Computed values

Within r²SCAN+rVV10, NbP (103) (I41md)/ZrSe3 (001) (P21/m) (remark: this method failed a lab check: work of separation) is found to have a separation work of 0.526 J m⁻².
Within PBEsol+DMFT, Cl incorporated on the C sublattice (site 3 of 3) in TaZrCrC3 in Imm2 (1 in 15) is found to have a largest long-lived d-shell local moment in the paramagnetic state of 1.954 Bohr magnetons and a maximum equal-time d-shell moment of 2.569 Bohr magnetons.
CrLuO4Cl in C2/m was studied in r2SCAN, where its conduction-band effective mass equals 2.80 m_e.
Within r²SCAN+rVV10, MgH4S2Cl2 in C2/m is found to have an E(VB) − E(VB−1) of 0.44 eV.